r2SCAN run on Sc2Ti4Si3N3 (space group No. 15) finished: L* value = 76, CIE 1976 a* coordinate = -1, CIELAB b* (+ yellow, − blue) = 5, C* value in CIELAB color space = 5
r2SCAN run on Nb3Mo (space group P4/mmm) finished: L* value = 81, CIE 1976 a* coordinate = 0.00, CIELAB b* (+ yellow, − blue) = -2, C* value in CIELAB color space = 2
r2SCAN run on Ta2VW (space group No. 225) finished: L* value = 75, CIE 1976 a* coordinate = 1, CIELAB b* (+ yellow, − blue) = 0.00, C* value in CIELAB color space = 1
r2SCAN run on IrCu2Zn5 (space group No. 139) finished: L* value = 81, CIE 1976 a* coordinate = 5, CIELAB b* (+ yellow, − blue) = 13, C* value in CIELAB color space = 14
r2SCAN run on Pd3PtAg2 (space group No. 11) finished: L* value = 84, CIE 1976 a* coordinate = 0.00, CIELAB b* (+ yellow, − blue) = 5, C* value in CIELAB color space = 5
r2SCAN run on Mn2CrGe (space group No. 216) finished: L* value = 70, CIE 1976 a* coordinate = -1, CIELAB b* (+ yellow, − blue) = 2, C* value in CIELAB color space = 2
r2SCAN run on ScMo2 (space group No. 227) finished: L* value = 85, CIE 1976 a* coordinate = -2, CIELAB b* (+ yellow, − blue) = 4, C* value in CIELAB color space = 5
r2SCAN run on BaAgZn (space group No. 187) finished: L* value = 85, CIE 1976 a* coordinate = 1, CIELAB b* (+ yellow, − blue) = 3, C* value in CIELAB color space = 3
r2SCAN run on Ca3Pd7P2 (space group No. 65) finished: L* value = 79, CIE 1976 a* coordinate = -2, CIELAB b* (+ yellow, − blue) = 7, C* value in CIELAB color space = 7
r2SCAN run on ZrVRu (space group No. 74) finished: L* value = 83, CIE 1976 a* coordinate = 0.00, CIELAB b* (+ yellow, − blue) = 1, C* value in CIELAB color space = 1
r2SCAN run on Sr2Zn15Al2 (space group No. 166) finished: L* value = 88, CIE 1976 a* coordinate = -1, CIELAB b* (+ yellow, − blue) = -1, C* value in CIELAB color space = 2
r2SCAN run on SrCuGa3 (space group No. 107) finished: L* value = 81, CIE 1976 a* coordinate = 3, CIELAB b* (+ yellow, − blue) = 5, C* value in CIELAB color space = 6
r2SCAN run on La2H5 (space group No. 141) finished: L* value = 47, CIE 1976 a* coordinate = 4, CIELAB b* (+ yellow, − blue) = -9, C* value in CIELAB color space = 10
r2SCAN run on VNi2Al3 (space group P4/mmm) finished: L* value = 79, CIE 1976 a* coordinate = -1, CIELAB b* (+ yellow, − blue) = 4, C* value in CIELAB color space = 4
r2SCAN run on Fe2Ni5Ga (space group No. 69) finished: L* value = 83, CIE 1976 a* coordinate = -1, CIELAB b* (+ yellow, − blue) = 2, C* value in CIELAB color space = 3
r2SCAN run on SrMg3Ga (space group No. 11) finished: L* value = 85, CIE 1976 a* coordinate = -1, CIELAB b* (+ yellow, − blue) = -2, C* value in CIELAB color space = 3
r2SCAN run on Sc2AsTe (space group No. 166) finished: L* value = 63, CIE 1976 a* coordinate = 0.00, CIELAB b* (+ yellow, − blue) = -1, C* value in CIELAB color space = 1
r2SCAN run on Ba3Pd4P4 (space group No. 12) finished: L* value = 64, CIE 1976 a* coordinate = 5, CIELAB b* (+ yellow, − blue) = 6, C* value in CIELAB color space = 8
r²SCAN+rVV10 run on Ca4Pd3Sb8 (space group No. 115) finished: L* value = 87, CIE 1976 a* coordinate = -2, CIELAB b* (+ yellow, − blue) = 15, C* value in CIELAB color space = 15
r2SCAN run on BaNi5Si3 (space group Cmcm) finished: L* value = 79, CIE 1976 a* coordinate = 2, CIELAB b* (+ yellow, − blue) = 4, C* value in CIELAB color space = 5
r2SCAN run on FeB-type zirconium monogermanide finished: L* value = 74, CIE 1976 a* coordinate = 1, CIELAB b* (+ yellow, − blue) = 3, C* value in CIELAB color space = 3
r2SCAN run on GaHf5S8 (space group C2/m) finished: L* value = 55, CIE 1976 a* coordinate = 7, CIELAB b* (+ yellow, − blue) = -1, C* value in CIELAB color space = 7
r2SCAN run on SrLa2Ga6 (space group No. 191) finished: L* value = 70, CIE 1976 a* coordinate = 2, CIELAB b* (+ yellow, − blue) = -4, C* value in CIELAB color space = 5
r2SCAN run on Zr2Nb (space group No. 129) finished: L* value = 78, CIE 1976 a* coordinate = 6, CIELAB b* (+ yellow, − blue) = 1, C* value in CIELAB color space = 6
r2SCAN run on SrLaIr2Ga2 (space group P-3m1) finished: L* value = 79, CIE 1976 a* coordinate = -1, CIELAB b* (+ yellow, − blue) = 5, C* value in CIELAB color space = 5
r2SCAN run on Au6InSb (space group P4/mmm) finished: L* value = 87, CIE 1976 a* coordinate = 1, CIELAB b* (+ yellow, − blue) = 3, C* value in CIELAB color space = 4
r2SCAN run on Cr3GaC2 (space group No. 194) finished: L* value = 74, CIE 1976 a* coordinate = -2, CIELAB b* (+ yellow, − blue) = 2, C* value in CIELAB color space = 3
r2SCAN run on SrZnAl (space group No. 187) finished: L* value = 77, CIE 1976 a* coordinate = 6, CIELAB b* (+ yellow, − blue) = 27, C* value in CIELAB color space = 28
r2SCAN run on Y2ScIrGa3Ge2 (space group No. 38) finished: L* value = 76, CIE 1976 a* coordinate = 2, CIELAB b* (+ yellow, − blue) = -2, C* value in CIELAB color space = 3
r2SCAN run on Hf2FeAg (space group P4/mmm) finished: L* value = 74, CIE 1976 a* coordinate = 2, CIELAB b* (+ yellow, − blue) = -1, C* value in CIELAB color space = 2
r2SCAN run on Ag8Ga2Al3 (space group C2/m) finished: L* value = 85, CIE 1976 a* coordinate = 0.00, CIELAB b* (+ yellow, − blue) = -1, C* value in CIELAB color space = 1
r2SCAN run on Pd2CuIn (space group P4/mmm) finished: L* value = 82, CIE 1976 a* coordinate = 0.00, CIELAB b* (+ yellow, − blue) = 4, C* value in CIELAB color space = 4